r2SCAN predicts that LiFeGe in Pmmn has a volume of the conventional unit cell (Z = 2) of 86.28 Å³.
LDA gives cubic Cr3Sn in Pm-3n a volume of the conventional unit cell (8 atoms) of 103.0 Å³.